r2SCAN+rVV10 with independent particles and HSE06's gap, where absorption reaches 1 per μm predicts that In2PTe [P-3m1] has an optical absorption edge taken at α = 1 μm⁻¹ of 1.45 eV.

r2SCAN with independent particles and HSE06's gap, where absorption reaches 1 per μm predicts that Sc2O3 [R-3c] (remark: by direct transitions alone, 0.15 eV above the indirect gap) has an optical absorption edge taken at α = 1 μm⁻¹ of 6.18 eV.

r2SCAN+rVV10 with independent particles and HSE06's gap, where absorption reaches 1 per μm predicts that TeSeO4 [Cc] (gap: HSE06, wavelength: 589, thickness: 500) (remark: by direct transitions alone, 0.14 eV above the indirect gap) has an optical absorption edge taken at α = 1 μm⁻¹ of 4.32 eV.